Crystal; Symmetry; Theory; Result
Cs2SiS3; C2/m; r2SCAN+rVV10; "one-dimensional rms displacement of Cs atoms at 298 K 0.168 angstrom; one-dimensional rms displacement of Si atoms at 298 K 0.129 angstrom; one-dimensional rms displacement of S atoms at 298 K 0.159 angstrom"
BaCaSc2F10; I4/mmm; DFT (r2SCAN); "one-dimensional rms displacement of Ba atoms at 298 K 0.102 angstrom; one-dimensional rms displacement of Ca atoms at 298 K 0.077 angstrom; one-dimensional rms displacement of Sc atoms at 298 K 0.071 angstrom; one-dimensional rms displacement of F atoms at 298 K 0.101 angstrom"
SeSr₃Te₂; P3̄m1; r2SCAN+rVV10; "one-dimensional rms displacement of Sr atoms at 298 K 0.104 angstrom; one-dimensional rms displacement of Te atoms at 298 K 0.101 angstrom; one-dimensional rms displacement of Se atoms at 298 K 0.101 angstrom"
CuLaMgP₂; P3m1; DFT (r2SCAN); "one-dimensional rms displacement of La atoms at 298 K 0.077 angstrom; one-dimensional rms displacement of Mg atoms at 298 K 0.092 angstrom; one-dimensional rms displacement of Cu atoms at 298 K 0.121 angstrom; one-dimensional rms displacement of P atoms at 298 K 0.081 angstrom"
Ba₃Bi₄Sc₂; C2/m; r2SCAN+rVV10; "one-dimensional rms displacement of Ba atoms at 298 K 0.126 angstrom; one-dimensional rms displacement of Sc atoms at 298 K 0.117 angstrom; one-dimensional rms displacement of Bi atoms at 298 K 0.119 angstrom"
SnGe2Si; I-42d; DFT (r2SCAN); "one-dimensional rms displacement of Sn atoms at 298 K 0.092 angstrom; one-dimensional rms displacement of Ge atoms at 298 K 0.089 angstrom; one-dimensional rms displacement of Si atoms at 298 K 0.087 angstrom"
Cs2Se3; Cmc21; r2SCAN+rVV10; "one-dimensional rms displacement of Cs atoms at 298 K 0.172 angstrom; one-dimensional rms displacement of Se atoms at 298 K 0.167 angstrom"
Ni2VAl; Fm-3m; DFT (r2SCAN); "one-dimensional rms displacement of Ni atoms at 298 K 0.116 angstrom; one-dimensional rms displacement of V atoms at 298 K 0.073 angstrom; one-dimensional rms displacement of Al atoms at 298 K 0.087 angstrom"